rhodium iridium sulfide RhIr₃S₆ (P1̄) by HSE06 hybrid DFT => magnetization M 0.00 μB/atom